Simulation summary

formula  symmetry  method  remark  result
monoclinic Mo2 S3  P2<sub>1</sub>/m, monoclinic  PBE  -  magnetic moment per formula unit 0.00 μB
Bi2CuMnO6  P21/c  r2SCAN  -  net magnetic moment 2.0 μB/formula unit
cubic Fe7 Ge1  Im-3m, cubic  r2SCAN  -  magnetic moment per formula unit 18.06 μB
monoclinic Cu2 O2 Pb1  C2/c, monoclinic  r²SCAN+U+rVV10  -  magnetic moment 0.00 μB per formula unit
rhombohedral In2 Ni4 O12 Rh1 Ru1  R3, rhombohedral  r2SCAN  -  net moment m per formula unit 3.0 μ_B
orthorhombic Al1 Ge2 La2  Cmcm, orthorhombic  r2SCAN  the magnetic order is undecided  total magnetic moment per formula unit 0.62 μB
monoclinic Nb1 O4 Pd1  P2<sub>1</sub>/c, monoclinic  r2SCAN  the magnetic order is undecided  magnetic moment 0.03 μB per formula unit
rhombohedral Ir2 Sn3 Te3  R-3, rhombohedral  PBE  -  total spin moment per formula unit 0.00 μB